DFT results

crystal, space group, functional, result, expt.
Al1 La1 Mg2 Pt4, "R-3m, rhombohedral", r2SCAN, energy above the convex hull 68 meV/atom; cohesive energy 5.21 eV atom⁻¹; D(EF) 0.40 per eV per atom; band-structure Sommerfeld coefficient γ_band 7.60 mJ/(mol K²); density 11.28 g/cc; ΔHf (incl. SOC) -0.964 eV atom⁻¹, -
Cu2 Ge1 S3 Te1 Zn1, "Cm, monoclinic", r2SCAN, entropy of lattice vibrations at 50 K 32.8 J/(mol K); entropy of lattice vibrations at 100 K 92.8 J/(mol K); entropy of lattice vibrations at 200 K 192.8 J/(mol K); entropy of lattice vibrations at 298 K 263.2 J/(mol K); entropy of lattice vibrations at 600 K 396.8 J/(mol K); entropy of lattice vibrations at 1000 K 497.6 J/(mol K), -
Fe2RhPt6, C2/m, r2SCAN, energy above the convex hull 64 meV/atom; cohesive energy 5.63 eV atom⁻¹; D(EF) 0.73 per eV per atom; band-structure Sommerfeld coefficient γ_band 15.57 mJ/(mol K²); density 17.52 g/cc; ΔHf (incl. SOC) -0.189 eV atom⁻¹, -
Au5 Y1, "Cm, monoclinic", r2SCAN, energy above the convex hull 50 meV/atom; cohesive energy 4.01 eV atom⁻¹; D(EF) 0.50 per eV per atom; band-structure Sommerfeld coefficient γ_band 7.02 mJ/(mol K²); density 15.28 g/cc; ΔHf (incl. SOC) -0.483 eV atom⁻¹, -
La3YS6, R-3, r2SCAN+rVV10, entropy of lattice vibrations at 50 K 38 J/(mol K); entropy of lattice vibrations at 100 K 114 J/(mol K); entropy of lattice vibrations at 200 K 243 J/(mol K); entropy of lattice vibrations at 298 K 332 J/(mol K); entropy of lattice vibrations at 600 K 500 J/(mol K); entropy of lattice vibrations at 1000 K 626 J/(mol K), -
S1 Sc2 Se2, "C2/m, monoclinic", r2SCAN, entropy of lattice vibrations at 50 K 12.5 J/(mol K); entropy of lattice vibrations at 100 K 47.0 J/(mol K); entropy of lattice vibrations at 200 K 110.5 J/(mol K); entropy of lattice vibrations at 298 K 155.0 J/(mol K); entropy of lattice vibrations at 600 K 239.0 J/(mol K); entropy of lattice vibrations at 1000 K 301.5 J/(mol K), -
LiEu4B3N6, Im-3m, r2SCAN, energy above the convex hull 0.0 meV/atom; cohesive energy 5.39 eV atom⁻¹; D(EF) 0.10 per eV per atom; band-structure Sommerfeld coefficient γ_band 3.4 mJ/(mol K²); density 6.18 g/cc, "density = 5.93 g/cm³ (cubic, X-ray density)"
Mg1 Pd2 Y3, "P4/mmm, tetragonal", PBEsol+DMFT, coefficient of the T-linear term in the electronic heat capacity 11.790 mJ/(mol K²), -
Mn3 Ru1 Ta2, "P6₃/mmc, hexagonal", r2SCAN, energy above the convex hull 21 meV/atom; cohesive energy 5.50 eV atom⁻¹; D(EF) 0.74 per eV per atom; band-structure Sommerfeld coefficient γ_band 10.38 mJ/(mol K²); density 12.15 g/cc; ΔHf (incl. SOC) -0.186 eV atom⁻¹, -
C14 MgCo₂, -, r2SCAN, energy above the convex hull 24 meV/atom; cohesive energy 3.70 eV atom⁻¹; D(EF) 0.78 per eV per atom; band-structure Sommerfeld coefficient γ_band 5.52 mJ/(mol K²); density 5.96 g/cc, -
In2 Mg3 Ru2, "R-3m, rhombohedral", PBEsol+DMFT, coefficient of the T-linear term in the electronic heat capacity 6.377 mJ/(mol K²), -
Ir3 Mg1, "Imm2, orthorhombic", "r2SCAN, harmonic", "ω_upper/ω_lower of the lowest phonon gap (r2SCAN, 1 if none) 1; zero-point energy EZP from r2SCAN phonons 34.6 meV/atom; harmonic vibrational entropy at 298 K from r2SCAN 124.8 J/(mol K)", -